Calculated properties

crystal  symmetry  functional  result
InRhO4H2  R-3m  r2SCAN  net magnetic moment 0.00 μB per atom
RbPbI3  Pnma  r2SCAN+rVV10  density 5.28 g/cm³; energy above competing phases -15 meV/atom; cohesive energy 2.81 eV/atom